Pt5GeP (P4/mmm)
functional: r2SCAN
volume of the conventional unit cell (Z = 1): 107.1 Å³

RbBeSb (P6<sub>3</sub>/mmc, No. 194)
functional: PET-OMAD-S (machine-learned potential)
volume of the conventional unit cell (6 atoms): 172.0 Å³

Si2(CN2)N2 (Aea2)
functional: r2SCAN
volume of the conventional unit cell (Z = 4): 369.3 Å³

NaLi<sub>2</sub>CuH<sub>4</sub> (I-42m, No. 121)
functional: r2SCAN
volume of the conventional unit cell (Z = 2): 158.6 Å³
volume per atom: 9.910 Å³

MgCd3S4 (Pm-3m)
functional: PBE
volume of the conventional unit cell: 161.7 Å³
number of atoms in the cell: 8
volume per atom: 20.22 Å³

CsW2S6 (Fd-3m)
functional: PBE
volume of the conventional unit cell (72 atoms): 2005 Å³

CdHg2In3Sb3Te3 (Cm)
functional: MACE-MPA-0 (machine-learned potential)
volume of the conventional unit cell (24 atoms): 875.9 Å³

tetragonal iron hemiboride (I4/mcm, No. 140)
functional: revPBE
volume of the conventional unit cell: 110.2 Å³
number of atoms in the cell: 12

LaCO (C2/m, No. 12)
functional: HSE06
volume of the conventional unit cell (12 atoms): 206.2 Å³

Ta<sub>3</sub>Co<sub>4</sub>Ge<sub>4</sub> (Immm, No. 71)
functional: PET-OMat-S (machine-learned potential)
volume of the conventional unit cell: 307.1 Å³
number of formula units Z: 2

Al3TeSe2 (C2/m)
functional: rev-vdW-DF2
volume of the conventional unit cell: 659.2 Å³
number of atoms in the cell: 24

SnReS<sub>2</sub>Se<sub>2</sub> (C2/m, No. 12)
functional: r2SCAN+rVV10
volume of the conventional unit cell: 279.0 Å³
number of atoms in the cell: 12

BaHfN<sub>2</sub> (I-42d, No. 122)
functional: r2SCAN
volume of the conventional unit cell (16 atoms): 305.2 Å³
volume per atom: 19.08 Å³

TiNbAlC (P-3m1, No. 164)
functional: PBEsol
volume of the conventional unit cell (Z = 4): 223.2 Å³
volume per atom: 13.95 Å³

CsVSe<sub>2</sub> (C2/c, No. 15)
functional: r2SCAN
volume of the conventional unit cell (Z = 4): 560.1 Å³

TaNbVW (F-43m, No. 216)
functional: PBEsol
volume of the conventional unit cell (Z = 4): 255.5 Å³

V<sub>2</sub>Se<sub>2</sub>BrCl (Pm, No. 6)
functional: r2SCAN+D3(BJ)
volume of the conventional unit cell: 133.3 Å³
number of formula units Z: 1
volume per atom: 22.21 Å³

Zr2Ti2MoC4 (Cm)
functional: PBEsol
volume of the conventional unit cell: 220.1 Å³
number of formula units Z: 2
volume per atom: 12.23 Å³

SnSSe (P3m1)
functional: PET-OMAD-S+D3(BJ) (machine-learned potential)
volume of the conventional unit cell: 134.6 Å³
number of atoms in the cell: 6
volume per atom: 22.43 Å³

Ca<sub>3</sub>Pd<sub>3</sub>Ge<sub>2</sub> (Pnma, No. 62)
functional: r2SCAN
volume of the conventional unit cell (32 atoms): 683.2 Å³

Ga<sub>2</sub>Se<sub>2</sub>S<sub>3</sub> (C2/m, No. 12)
functional: r2SCAN+D4
volume of the conventional unit cell: 319.2 Å³
number of formula units Z: 2

TaNiSi (F-43m, No. 216)
functional: r2SCAN
volume of the conventional unit cell: 178.4 Å³
number of atoms in the cell: 12

CdHgTe2 (P-6m2)
functional: PET-OMAD-S (machine-learned potential)
remark: doubtful: it relaxed to a cell whose proportions differ from the given one's by over 8%
volume of the conventional unit cell: 131.2 Å³
number of atoms in the cell: 4
volume per atom: 32.79 Å³

SnBi<sub>2</sub>Te<sub>4</sub> (R-3m, No. 166)
functional: LDA
volume of the conventional unit cell (hexagonal axes, 21 atoms): 681.1 Å³